Simulation summary

Co1 Ge2 Ni1 in Pmc21
functional: SevenNet-0 (machine-learned potential)
cell volume: 106.8 Å³
number of atoms in the cell: 8

C1 Nb3 in Immm
functional: SevenNet-0 (machine-learned potential)
cell volume (8 atoms): 125.3 Å³

K1 Li1 S1 in P4/nmm
functional: DFT (LDA)
cell volume (Z = 2): 119.4 Å³

Nd1 Sb1 Sc1 in I4/mmm
functional: DFT-HSE06
cell volume (12 atoms): 328.6 Å³